formula & symmetry & functional & result & experiment \\
\hline
CaNb2Ru3 & P4/mmm & DFT-r2SCAN & Eliashberg coupling constant λ 0.22; percentage of the electron-phonon coupling constant λ from the three lowest branches 18 %; T_c 0.00 K; anisotropic T_c 0.13 K; electronic specific heat coefficient γ including electron-phonon enhancement 5.6 mJ/(K² mol of formula units); N(E_F) for both spins 0.32 per eV per atom & - \\
Sc2MgIr4Ga & P4/mmm, No. 123 & DFT-r2SCAN & Eliashberg coupling constant λ 0.15; percentage of the electron-phonon coupling constant λ from the three lowest branches 26 %; T_c 0.00 K; anisotropic T_c 0.00 K; electronic specific heat coefficient γ including electron-phonon enhancement 6.9 mJ/(K² mol of formula units); N(E_F) for both spins 0.32 per eV per atom & - \\
A15 Ta3Sn & - & PBEsol + SOC & Eliashberg coupling constant λ 2.13; percentage of the electron-phonon coupling constant λ from the three lowest branches 33 %; T_c 21 K; anisotropic T_c 19 K; McMillan superconducting critical temperature 17 K; T_c^AD 20 K & superconducting temperature = 8.35 K (high order) \\
FeNi3 & Pmmn, No. 59 & DFT-PBEsol & electron-phonon coupling strength in the minority spin channel 0.30; λ_tr (minority spin) 0.34 & - \\